face-centered cubic Ar, ε_biax = +1.6% in the (111) plane, all other strains zero by PET-OMat-S+D3(BJ) (machine-learned potential) -> strain energy 0.400 meV/atom, mean in-plane stress (negative in compression) 0.105 GPa